Computed values

r2SCAN with spin–orbit coupling run on chalcopyrite AlAs2Ga, electron carriers finished: Seebeck coefficient at 300 K (doping 1e+18 per cm³) = -514 μV/K, Seebeck coefficient at 300 K (doping 1e+19 per cm³) = -319 μV/K, Seebeck coefficient at 300 K (doping 1e+20 per cm³) = -148 μV/K, Seebeck coefficient at 300 K (doping 1e+21 per cm³) = -51 μV/K
HSE06 with spin–orbit coupling run on In2TeSe2 (C2/m), holes finished: Seebeck coefficient at 300 K (doping 1e+18 per cm³) = 531 μV/K, Seebeck coefficient at 300 K (doping 1e+19 per cm³) = 333 μV/K, Seebeck coefficient at 300 K (doping 1e+20 per cm³) = 136 μV/K
HSE06 with spin–orbit coupling run on Ag2ZnSiO4 (Pc), electrons finished: Seebeck coefficient at 300 K (doping 1e+18 per cm³) = -365 μV/K, Seebeck coefficient at 300 K (doping 1e+19 per cm³) = -178 μV/K, Seebeck coefficient at 300 K (doping 1e+20 per cm³) = -52 μV/K
HSE06 with spin–orbit coupling run on Cl12CoSc7 (R-3, No. 148), valence-band holes finished: Seebeck coefficient at 300 K (doping 1e+18 per cm³) = 709 μV/K, Seebeck coefficient at 300 K (doping 1e+19 per cm³) = 511 μV/K, Seebeck coefficient at 300 K (doping 1e+20 per cm³) = 313 μV/K, Seebeck coefficient at 300 K (doping 1e+21 per cm³) = 116 μV/K
HSE06 with spin–orbit coupling run on Mg3SSe2 (Immm, No. 71), valence-band holes finished: Seebeck coefficient at 300 K (doping 1e+18 per cm³) = 549 μV/K, Seebeck coefficient at 300 K (doping 1e+19 per cm³) = 355 μV/K, Seebeck coefficient at 300 K (doping 1e+20 per cm³) = 181 μV/K, Seebeck coefficient at 300 K (doping 1e+21 per cm³) = 57 μV/K
HSE06 with spin–orbit coupling run on LaHO (P4/nmm), holes finished: Seebeck coefficient at 300 K (doping 1e+18 per cm³) = 475 μV/K, Seebeck coefficient at 300 K (doping 1e+19 per cm³) = 280 μV/K, Seebeck coefficient at 300 K (doping 1e+20 per cm³) = 112 μV/K
r2SCAN with spin–orbit coupling run on F6K3NO3Si (P63/mmc, No. 194), valence-band holes (remark: The holes are so heavy that they may hop rather than move in bands, which the calculation assumes) finished: Seebeck coefficient at 300 K (doping 1e+18 per cm³) = 694 μV/K, Seebeck coefficient at 300 K (doping 1e+19 per cm³) = 495 μV/K, Seebeck coefficient at 300 K (doping 1e+20 per cm³) = 297 μV/K, Seebeck coefficient at 300 K (doping 1e+21 per cm³) = 103 μV/K
r2SCAN with spin–orbit coupling run on chalcopyrite magnesium silicon arsenide, electron carriers finished: Seebeck coefficient at 300 K (doping 1e+18 per cm³) = -360 μV/K, Seebeck coefficient at 300 K (doping 1e+19 per cm³) = -175 μV/K, Seebeck coefficient at 300 K (doping 1e+20 per cm³) = -61 μV/K
r2SCAN with spin–orbit coupling run on As3InO9 (Cc, No. 9), valence-band holes finished: Seebeck coefficient at 300 K (doping 1e+18 per cm³) = 661 μV/K, Seebeck coefficient at 300 K (doping 1e+19 per cm³) = 463 μV/K, Seebeck coefficient at 300 K (doping 1e+20 per cm³) = 269 μV/K, Seebeck coefficient at 300 K (doping 1e+21 per cm³) = 98 μV/K
r2SCAN with spin–orbit coupling run on AsCa3N (Pm-3m, No. 221), valence-band holes (remark: The undoped crystal's own electrons and holes change the coefficient by 10 μV/K or more up to 10¹⁸ per cm³ at 900 K, and the second set's often at heavier doping and lower temperature too. Those values hang on the gap, and on giving electrons and holes the same relaxation time. r2SCAN usually makes a gap too narrow. HSE06 gives these bands a gap of 1.44 eV) finished: Seebeck coefficient at 300 K (doping 1e+18 per cm³) = 409 μV/K, Seebeck coefficient at 300 K (doping 1e+19 per cm³) = 220 μV/K, Seebeck coefficient at 300 K (doping 1e+20 per cm³) = 89 μV/K, Seebeck coefficient at 300 K (doping 1e+21 per cm³) = 30 μV/K
HSE06 with spin–orbit coupling run on Al2AsSb (P-4m2, No. 115), electron carriers finished: Seebeck coefficient at 300 K (doping 1e+18 per cm³) = -288 μV/K, Seebeck coefficient at 300 K (doping 1e+19 per cm³) = -120 μV/K, Seebeck coefficient at 300 K (doping 1e+20 per cm³) = -54 μV/K
HSE06 with spin–orbit coupling run on AsInSr (Pnma, No. 62), valence-band holes finished: Seebeck coefficient at 300 K (doping 1e+18 per cm³) = -6 μV/K, Seebeck coefficient at 300 K (doping 1e+19 per cm³) = -6 μV/K, Seebeck coefficient at 300 K (doping 1e+20 per cm³) = 2 μV/K, Seebeck coefficient at 300 K (doping 1e+21 per cm³) = 11 μV/K
HSE06 with spin–orbit coupling run on SrCa2Te3 (P-3m1), holes finished: Seebeck coefficient at 300 K (doping 1e+18 per cm³) = 443 μV/K, Seebeck coefficient at 300 K (doping 1e+19 per cm³) = 252 μV/K, Seebeck coefficient at 300 K (doping 1e+20 per cm³) = 94 μV/K
r2SCAN with spin–orbit coupling run on AlBi2LiRb2 (Ibam, No. 72), electron carriers (remark: The undoped crystal's own electrons and holes change the coefficient by 10 μV/K or more up to 10¹⁸ per cm³ at 600 K and up to 10¹⁹ at 900 K, and the second set's often at heavier doping and lower temperature too. Those values hang on the gap, and on giving electrons and holes the same relaxation time. r2SCAN usually makes a gap too narrow. HSE06 gives these bands a gap of 0.55 eV) finished: Seebeck coefficient at 300 K (doping 1e+18 per cm³) = -213 μV/K, Seebeck coefficient at 300 K (doping 1e+19 per cm³) = -115 μV/K, Seebeck coefficient at 300 K (doping 1e+20 per cm³) = -155 μV/K, Seebeck coefficient at 300 K (doping 1e+21 per cm³) = -83 μV/K
HSE06 with spin–orbit coupling run on Li6NaO8RbSi2 (C2/m, No. 12), valence-band holes (remark: The holes are so heavy that they may hop rather than move in bands, which the calculation assumes) finished: Seebeck coefficient at 300 K (doping 1e+18 per cm³) = 725 μV/K, Seebeck coefficient at 300 K (doping 1e+19 per cm³) = 527 μV/K, Seebeck coefficient at 300 K (doping 1e+20 per cm³) = 329 μV/K, Seebeck coefficient at 300 K (doping 1e+21 per cm³) = 133 μV/K
r2SCAN with spin–orbit coupling run on Y4Al2O9 (YAM) (P21/c, No. 14), valence-band holes (remark: The holes are so heavy that they may hop rather than move in bands, which the calculation assumes) finished: Seebeck coefficient at 300 K (doping 1e+18 per cm³) = 784 μV/K, Seebeck coefficient at 300 K (doping 1e+19 per cm³) = 586 μV/K, Seebeck coefficient at 300 K (doping 1e+20 per cm³) = 387 μV/K, Seebeck coefficient at 300 K (doping 1e+21 per cm³) = 188 μV/K
HSE06 with spin–orbit coupling run on ZnCN2 (zinc cyanamide) (I-42d, No. 122), electron carriers finished: Seebeck coefficient at 300 K (doping 1e+18 per cm³) = -462 μV/K, Seebeck coefficient at 300 K (doping 1e+19 per cm³) = -268 μV/K, Seebeck coefficient at 300 K (doping 1e+20 per cm³) = -102 μV/K, Seebeck coefficient at 300 K (doping 1e+21 per cm³) = -27 μV/K
r2SCAN with spin–orbit coupling run on Mg15O16Zn (P4/mmm, No. 123), electron carriers finished: Seebeck coefficient at 300 K (doping 1e+18 per cm³) = -366 μV/K, Seebeck coefficient at 300 K (doping 1e+19 per cm³) = -180 μV/K, Seebeck coefficient at 300 K (doping 1e+20 per cm³) = -52 μV/K
r2SCAN with spin–orbit coupling run on Bi2Pd3S2 (C2/m, No. 12), valence-band holes (remark: The undoped crystal's own electrons and holes change the coefficient by 10 μV/K or more up to 10²¹ per cm³ at 300 K, up to 10²¹ at 600 K and up to 10²¹ at 900 K, and the second set's often at heavier doping and lower temperature too. Those values, of which some even have their sign reversed, hang on the overlap, and on giving electrons and holes the same relaxation time. r2SCAN can close a real gap. HSE06 gives these bands no gap) finished: Seebeck coefficient at 300 K (doping 1e+18 per cm³) = -6 μV/K, Seebeck coefficient at 300 K (doping 1e+19 per cm³) = -6 μV/K, Seebeck coefficient at 300 K (doping 1e+20 per cm³) = -7 μV/K, Seebeck coefficient at 300 K (doping 1e+21 per cm³) = -11 μV/K
HSE06 with spin–orbit coupling run on AsGeP (P21, No. 4), valence-band holes finished: Seebeck coefficient at 300 K (doping 1e+18 per cm³) = 510 μV/K, Seebeck coefficient at 300 K (doping 1e+19 per cm³) = 321 μV/K, Seebeck coefficient at 300 K (doping 1e+20 per cm³) = 164 μV/K, Seebeck coefficient at 300 K (doping 1e+21 per cm³) = 50 μV/K
r2SCAN with spin–orbit coupling run on SrB6 (strontium hexaboride) (Pm-3m, No. 221), valence-band holes (remark: The undoped crystal's own electrons and holes change the coefficient by 10 μV/K or more up to 10¹⁹ per cm³ at 300 K, up to 10²⁰ at 600 K and up to 10²⁰ at 900 K, and the second set's often at heavier doping and lower temperature too. Those values hang on the gap, and on giving electrons and holes the same relaxation time. r2SCAN usually makes a gap too narrow. HSE06 gives these bands a gap of 0.41 eV) finished: Seebeck coefficient at 300 K (doping 1e+18 per cm³) = 23 μV/K, Seebeck coefficient at 300 K (doping 1e+19 per cm³) = 99 μV/K, Seebeck coefficient at 300 K (doping 1e+20 per cm³) = 118 μV/K, Seebeck coefficient at 300 K (doping 1e+21 per cm³) = 38 μV/K
HSE06 with spin–orbit coupling run on SnTa3S6 (P63/mcm), holes finished: Seebeck coefficient at 300 K (doping 1e+18 per cm³) = 10 μV/K, Seebeck coefficient at 300 K (doping 1e+19 per cm³) = 10 μV/K, Seebeck coefficient at 300 K (doping 1e+20 per cm³) = 10 μV/K, Seebeck coefficient at 300 K (doping 1e+21 per cm³) = 8 μV/K
HSE06 with spin–orbit coupling run on Ba2CaO6U (P21/c, No. 14), electron carriers (remark: The electrons are so heavy that they may hop rather than move in bands, which the calculation assumes) finished: Seebeck coefficient at 300 K (doping 1e+18 per cm³) = -815 μV/K, Seebeck coefficient at 300 K (doping 1e+19 per cm³) = -617 μV/K, Seebeck coefficient at 300 K (doping 1e+20 per cm³) = -418 μV/K, Seebeck coefficient at 300 K (doping 1e+21 per cm³) = -214 μV/K
r2SCAN with spin–orbit coupling run on CdSnSbAs (I212121), holes (remark: The undoped crystal's own electrons and holes change the coefficient by 10 μV/K or more up to 10¹⁹ per cm³ at 300 K, up to 10¹⁹ at 600 K and up to 10²⁰ at 900 K, and the second set's often at heavier doping and lower temperature too. Those values, of which some even have their sign reversed, hang on the gap, and on giving electrons and holes the same relaxation time. r2SCAN usually makes a gap too narrow. HSE06 gives these bands a gap of 0.01 eV) finished: Seebeck coefficient at 300 K (doping 1e+18 per cm³) = -17 μV/K, Seebeck coefficient at 300 K (doping 1e+19 per cm³) = 171 μV/K, Seebeck coefficient at 300 K (doping 1e+20 per cm³) = 83 μV/K, Seebeck coefficient at 300 K (doping 1e+21 per cm³) = 33 μV/K
HSE06 with spin–orbit coupling run on Ge4S3Se (P-1, No. 2), valence-band holes finished: Seebeck coefficient at 300 K (doping 1e+18 per cm³) = 518 μV/K, Seebeck coefficient at 300 K (doping 1e+19 per cm³) = 322 μV/K, Seebeck coefficient at 300 K (doping 1e+20 per cm³) = 149 μV/K, Seebeck coefficient at 300 K (doping 1e+21 per cm³) = 62 μV/K
HSE06 with spin–orbit coupling run on CdSeO4 (cadmium selenate) (Pmn21, No. 31), electron carriers finished: Seebeck coefficient at 300 K (doping 1e+18 per cm³) = -362 μV/K, Seebeck coefficient at 300 K (doping 1e+19 per cm³) = -175 μV/K, Seebeck coefficient at 300 K (doping 1e+20 per cm³) = -50 μV/K
HSE06 with spin–orbit coupling run on Sr2GaGeP (P21/m), electrons finished: Seebeck coefficient at 300 K (doping 1e+18 per cm³) = -542 μV/K, Seebeck coefficient at 300 K (doping 1e+19 per cm³) = -346 μV/K, Seebeck coefficient at 300 K (doping 1e+20 per cm³) = -164 μV/K, Seebeck coefficient at 300 K (doping 1e+21 per cm³) = -40 μV/K
HSE06 with spin–orbit coupling run on Cd4HgS5 (R3m, No. 160), valence-band holes finished: Seebeck coefficient at 300 K (doping 1e+18 per cm³) = 555 μV/K, Seebeck coefficient at 300 K (doping 1e+19 per cm³) = 356 μV/K, Seebeck coefficient at 300 K (doping 1e+20 per cm³) = 158 μV/K, Seebeck coefficient at 300 K (doping 1e+21 per cm³) = 39 μV/K
HSE06 with spin–orbit coupling run on Al5W (P6322, No. 182), valence-band holes finished: Seebeck coefficient at 300 K (doping 1e+18 per cm³) = 0 μV/K, Seebeck coefficient at 300 K (doping 1e+19 per cm³) = 0 μV/K
HSE06 with spin–orbit coupling run on KCl (potassium chloride), electron carriers finished: Seebeck coefficient at 300 K (doping 1e+18 per cm³) = -388 μV/K, Seebeck coefficient at 300 K (doping 1e+19 per cm³) = -199 μV/K, Seebeck coefficient at 300 K (doping 1e+20 per cm³) = -61 μV/K
r2SCAN with spin–orbit coupling run on BaAl2Ge2 (Pnma), electrons (remark: The undoped crystal's own electrons and holes change the coefficient by 10 μV/K or more up to 10²⁰ per cm³ at 300 K, up to 10²⁰ at 600 K and up to 10²⁰ at 900 K, and the second set's often at heavier doping and lower temperature too. Those values hang on the overlap, and on giving electrons and holes the same relaxation time. r2SCAN can close a real gap. HSE06 gives these bands no gap) finished: Seebeck coefficient at 300 K (doping 1e+18 per cm³) = -8 μV/K, Seebeck coefficient at 300 K (doping 1e+19 per cm³) = -11 μV/K, Seebeck coefficient at 300 K (doping 1e+20 per cm³) = -42 μV/K, Seebeck coefficient at 300 K (doping 1e+21 per cm³) = -17 μV/K
r2SCAN with spin–orbit coupling run on MgCd4Se5 (R3m), electrons finished: Seebeck coefficient at 300 K (doping 1e+18 per cm³) = -231 μV/K, Seebeck coefficient at 300 K (doping 1e+19 per cm³) = -81 μV/K, Seebeck coefficient at 300 K (doping 1e+20 per cm³) = -20 μV/K